Calculated properties

According to LDA, Al5P2AsBi2 (I-4m2, tetragonal) has a volume of the unit cell of 486.7 Å³ and a number of atoms in the cell of 20. At the SevenNet-0 (machine-learned potential) level, CoPt2Ni2Si4 (P3m1) shows a unit cell volume of 126.7 Å³ and a number of formula units Z of 1. According to rVV10, palladium aluminum fluoride (PdAlF6) (C2/m, monoclinic) has a unit-cell volume (Z = 2) of 197.0 Å³. According to r²SCAN, Pd2TlRbCs2S4 (Cm, monoclinic) has a conventional cell volume of 565.6 Å³ and a number of formula units Z of 2. According to MACE-MPA-0 (machine-learned potential), intermetallic Ni3AgZn4 (Cmmm, orthorhombic) has a unit cell volume (Z = 2) of 209.5 Å³ and a volume per atom of 13.09 Å³. At the r²SCAN level, thulium rhodium germanide (Tm5Rh4Ge10) (P4/mbm, tetragonal) shows a conventional cell volume (38 atoms) of 704.5 Å³. According to PBEsol, intermetallic IrCo (R-3m, rhombohedral) has a cell volume (hexagonal axes) of 74.65 Å³ and a number of formula units Z of 3. At the WC level, Ti3AlSi (Pm-3m) shows a unit-cell volume (Z = 1) of 94.53 Å³.